Simulation summary

InAlAs (In content 43.75%)/InAsP (P content 81.25%) heterojunction, (001) orientation, at the in-plane lattice constant of InP | HSE06 + SOC | electron barrier from the first layer into the second -0.404 eV | hole barrier from the first layer into the second 0.043 eV | theoretical first layer's gap 1.528 eV | theoretical second layer's gap 1.166 eV
SrHfO3/LaScO3 heterojunction, (001) orientation, at the in-plane lattice constant of PbHfO3 | a dielectric-dependent hybrid + SOC (remark: this method failed a lab check: barrier for electrons) | electron barrier from the first layer into the second 0.182 eV
GeSn (Sn content 12.5%)/SiGe (Ge content 71.875%) heterojunction, (001) orientation, at the in-plane lattice constant of Ge | HSE06 + SOC | electron barrier from the first layer into the second -0.0323 eV | hole barrier from the first layer into the second 0.423 eV | theoretical second layer's gap 0.774 eV
CdMgSe (Cd content 18.75%)/MgSeTe (Te content 18.75%) heterojunction, (001) orientation, at the in-plane lattice constant of InP | HSE06 + SOC | electron barrier from the first layer into the second 0.330 eV | hole barrier from the first layer into the second -0.473 eV | theoretical first layer's gap 3.011 eV | theoretical second layer's gap 2.869 eV
In0.1875Al0.75Ga0.0625As/AlGaAs (Al content 68.75%) heterojunction, (001) orientation, at the in-plane lattice constant of GaAs | HSE06 + SOC | electron barrier from the first layer into the second 0.0777 eV | hole barrier from the first layer into the second 0.0359 eV | theoretical first layer's gap 1.84 eV | theoretical second layer's gap 1.95 eV
Ge/SiGe (Ge content 68.75%) heterojunction, (110) orientation, at the in-plane lattice constant of Si0.5Ge0.5 | HSE06 + SOC | electron barrier from the first layer into the second -0.020 eV | hole barrier from the first layer into the second 0.332 eV | theoretical first layer's gap 0.548 eV | theoretical second layer's gap 0.860 eV
In0.375Al0.625As0.6875P0.3125/GaAs heterojunction, (001) orientation, at the in-plane lattice constant of GaAs | HSE06 + SOC | electron barrier from the first layer into the second -0.173 eV | hole barrier from the first layer into the second -0.373 eV | theoretical first layer's gap 1.850 eV | theoretical second layer's gap 1.304 eV
MgSeTe (Te content 68.75%)/HgMgTe (Hg content 25%) heterojunction, (001) orientation, at the in-plane lattice constant of CdTe | HSE06 + SOC | electron barrier from the first layer into the second -0.556 eV | hole barrier from the first layer into the second -0.291 eV | theoretical first layer's gap 2.65 eV | theoretical second layer's gap 1.80 eV
LaGa0.75Sc0.25O3/K0.5Ag0.5Nb0.75Sb0.25O3 heterojunction, (001) orientation, at the in-plane lattice constant of KTaO3 | a dielectric-dependent hybrid + SOC (remark: this method failed a lab check: barrier for electrons) | electron barrier from the first layer into the second -3.23 eV
MgS0.625Se0.125Te0.25/InP heterojunction, (110) orientation, at the in-plane lattice constant of InP | HSE06 + SOC (remark: this method failed a lab check: barrier for electrons) | electron barrier from the first layer into the second -0.821 eV
K0.5Na0.5NbO3/PbSn0.75Ti0.25O3 heterojunction, (001) orientation, at the in-plane lattice constant of KTaO3 | a dielectric-dependent hybrid + SOC (remark: this method failed a lab check: barrier for electrons) | electron barrier from the first layer into the second 0.973 eV
SiGe (Ge content 71.875%)/SiGe (Ge content 59.375%) heterojunction, (001) orientation, at the in-plane lattice constant of Si0.5Ge0.5 | HSE06 + SOC | electron barrier from the first layer into the second -0.0458 eV | hole barrier from the first layer into the second 0.131 eV | theoretical first layer's gap 0.870 eV | theoretical second layer's gap 0.955 eV